crystal	space group	functional	result
monoclinic C2H12Br4HgN6	No. 15	r²SCAN+rVV10	average Bader volume per Hg atom 26.7 Å³; average Bader volume per C atom 4.3 Å³; average Bader volume per N atom 16.2 Å³; average Bader volume per H atom 3.3 Å³; average Bader volume per Br atom 39.7 Å³
trigonal KNaZn2P2	No. 164	r²SCAN shifted to the HSE06 gap	ordinary index n_o at 589 nm (E ⊥ c) 3.33; c-axis refractive index at 589 nm 2.52